crystal & space group & method & remark & result \\
\hline
BiAlO3 & I4/mcm & GGA-PBEsol & - & unit cell volume (Z = 4) 212.8 Å³ \\
rhombohedral Mg$_{3}$Al$_{2}$Se$_{6}$ & R-3m, rhombohedral & r2SCAN+rVV10 & - & unit cell volume (hexagonal axes, Z = 3) 746.5 Å³ \\
tetragonal AlPO$_{4}$ & I-4, tetragonal & SCAN & - & unit cell volume (12 atoms) 183.4 Å³; volume per atom 15.28 Å³ \\
SnGe2Te4 & R-3m & rev-vdW-DF2 & - & unit cell volume (hexagonal axes, 21 atoms) 611.5 Å³ \\
tetragonal Rb$_{2}$UZrO$_{6}$ & P4/mmm, tetragonal & r²SCAN & - & unit cell volume 152.6 Å³; number of atoms in the cell 10 \\
orthorhombic Ba$_{4}$AsI$_{5}$ & Immm, orthorhombic & SOGGA & - & unit cell volume 881.6 Å³; number of atoms in the cell 20; volume per atom 44.08 Å³ \\
monoclinic SnPb$_{2}$Ge$_{2}$Si & Cm, monoclinic & SevenNet-l3i5 (machine-learned potential) & doubtful: it relaxed to a cell whose proportions differ from the given one's by over 8% & unit cell volume 369.8 Å³; number of formula units Z 2 \\
monoclinic ordered Mg$_{0.4}$Zn$_{0.6}$S & C2, monoclinic & r²SCAN & - & unit cell volume 415.7 Å³; number of atoms in the cell 20; volume per atom 20.78 Å³ \\
hexagonal SrCa$_{2}$SbBO$_{3}$ & P6$_{3}$/mmc, hexagonal & r²SCAN & - & unit cell volume 308.8 Å³; number of atoms in the cell 16 \\
trigonal ScCsMo$_{2}$O$_{8}$ & P-3m1, trigonal & GAM & - & unit cell volume (Z = 1) 246.7 Å³ \\
orthorhombic CuPSe & Pnma, orthorhombic & GGA-PBEsol & - & unit cell volume (Z = 4) 227.3 Å³ \\
trigonal TiAg$_{4}$Cu$_{5}$ & P3m1, trigonal & r²SCAN & - & unit cell volume (10 atoms) 145.4 Å³ \\
MgHgSe2 & C2/m & MACE-MPA-0 (machine-learned potential) & - & unit cell volume 213.4 Å³; number of atoms in the cell 8 \\
orthorhombic AgMg$_{2}$AlS$_{4}$ & Pmn2$_{1}$, orthorhombic & r²SCAN & - & unit cell volume 351.5 Å³; number of atoms in the cell 16 \\
cubic PdIn$_{2}$ & Fm-3m, cubic & HSE & - & unit cell volume 262.4 Å³; number of atoms in the cell 12 \\
LiAgIn2Te4 & I-4 & vdW-DF-C09 & - & unit cell volume 534.4 Å³; number of formula units Z 2; volume per atom 33.40 Å³ \\
tetragonal TiBiH & P4/nmm, tetragonal & r2SCAN+D4 & - & unit cell volume (6 atoms) 101.8 Å³; volume per atom 16.96 Å³ \\
rhombohedral Si$_{2}$CGe & R3m, rhombohedral & MACE-MPA-0 (machine-learned potential) & - & unit cell volume (hexagonal axes) 178.1 Å³; number of atoms in the cell 12; volume per atom 14.85 Å³ \\
Be4SiN4 & Cm & r²SCAN & - & unit cell volume 403.9 Å³; number of atoms in the cell 54; volume per atom 7.480 Å³ \\
monoclinic Ta$_{3}$Si$_{5}$Ge & C2, monoclinic & GGA-PBEsol & - & unit cell volume (18 atoms) 262.2 Å³; volume per atom 14.57 Å³ \\
rhombohedral LiCa$_{3}$OsO$_{6}$ & R-3c, rhombohedral & vdW-DF2 & - & unit cell volume (hexagonal axes) 856.7 Å³; number of atoms in the cell 66; volume per atom 12.98 Å³ \\
cubic Ru$_{2}$GaGe & Fm-3m, cubic & r²SCAN & - & unit cell volume 215.7 Å³; number of atoms in the cell 16 \\
tetragonal Ta$_{2}$Cu & P4/mmm, tetragonal & PET-OMat-S (machine-learned potential) & - & unit cell volume 54.16 Å³; number of formula units Z 1; volume per atom 18.05 Å³ \\
Cs2RbK6P3 & P-3m1 & LAK & - & unit cell volume 897.6 Å³; number of formula units Z 2; volume per atom 37.40 Å³ \\